Simulation summary

I4/mmm ZrAl3(001) on F-43m ZnS(110) by r²SCAN+rVV10 (remark: this method failed a lab check: work of separation) -> ideal work of separation (W_sep) 1.28 J/m²
Li2SnSe3 (Cc), (11-1) surface, ending in 2 Se over 2 Li, from the bulk band edges by HSE06 -> VBM depth below vacuum 6.4 eV
K3NaBe2H8 (P-3m1) by r2SCAN -> energy above the ground-state hull 11 meV per atom, cohesive energy of the solid 2.49 eV/atom, ρ 1.45 g/cm3
hexagonal Sr2Mg12Zn7 (P-6) by r2SCAN -> calculated E_gap 0.0 eV
tetragonal CdAs2 (I4122) by PET-OMat-S (machine-learned potential) -> V/N 27 Å³ per atom
orthorhombic MgNiSi2 (Cmcm) by r2SCAN -> Bader partial charge averaged over Mg sites 1.62 e, Bader partial charge averaged over Ni sites -1.13 e, Bader partial charge averaged over Si sites -0.25 e
tetragonal Fe14AlSi (P4/mmm) by r2SCAN -> electric field gradient Vzz at Al 0.19 ×10²¹ V/m², Al quadrupolar asymmetry parameter ηQ 0.00, modulus of the aluminum nuclear quadrupole coupling e²Qq/h 0.669 MHz, Al NQR frequency ν_NQR (highest line) 0.201 MHz, electric field gradient Vzz at Si 0.28 ×10²¹ V/m², Si quadrupolar asymmetry parameter ηQ 0.00
B1 AlN by HSE06 -> calculated E_gap 6.1 eV; vs observed: AlN (phase not stated): band gap = 6.2 eV (extrapolated to 0 K, Varshni fit)
monoclinic MgCu2In2S5 (Cm) by r²SCAN+D4 -> V/N 21 Å³ per atom
BaCa6O(PO4)4 (R-3m), holes by r²SCAN + spin-orbit coupling (remark: The holes are so heavy that they may hop rather than move in bands, which the calculation assumes) -> Seebeck coefficient α for a doping density of 1e+18/cm³ at 300 K 812 μV K⁻¹, Seebeck coefficient α for a doping density of 1e+19/cm³ at 300 K 614 μV K⁻¹, Seebeck coefficient α for a doping density of 1e+20/cm³ at 300 K 415 μV K⁻¹, Seebeck coefficient α for a doping density of 1e+21/cm³ at 300 K 210 μV K⁻¹
trigonal CaGa2Si2 (P-3m1) by PBEsol (remark: doubtful) -> ħω_p,c 2.653 eV
Sc8Ru2Ag (Imm2) by r2SCAN -> electric field gradient Vzz at Ru 11.8 ×10²¹ V/m², Ru quadrupolar asymmetry parameter ηQ 0.48, modulus of the ruthenium nuclear quadrupole coupling e²Qq/h 132 MHz, Ru NQR frequency ν_NQR (highest line) 38.0 MHz, electric field gradient Vzz at Ag -4.85 ×10²¹ V/m², Ag quadrupolar asymmetry parameter ηQ 0.27
Ag2HgSiS4 (Pmn21) by r²SCAN + spin-orbit coupling (remark: The undoped crystal's own electrons and holes change the coefficient by 10 μV/K or more up to 10¹⁸ per cm³ at 900 K, and the second set's often at heavier doping and lower temperature too. Those values hang on the gap, and on giving electrons and holes the same relaxation time. r2SCAN usually makes a gap too narrow. HSE06 gives these bands a gap of 1.65 eV) -> intrinsic carrier concentration at 600 K 3.2e+15 cm^-3, intrinsic carrier concentration at 900 K 1.4e+17 cm^-3
tetragonal V3Al (P4/mmm) by r2SCAN -> unscreened Drude plasma frequency ħω_p 2.76 eV, lowest bare plasma energy over all polarisations 1.49 eV, lowest plasmon energy 17.72 eV, solar energy absorption of an opaque layer 44 %, luminous transmittance of a 10 nm thick film 19 %, width of the hyperbolic frequency range 0.00 eV
orthorhombic ordered Ba0.5Sr0.5Se0.25S0.25Te0.5 (Pmm2), 1/1 superlattice by MS1 -> direction-averaged hole mass mh (harmonic mean) 0.519 m₀
trigonal CsLiNiF6 (P312) by PBEsol -> bulk modulus K 27 GPa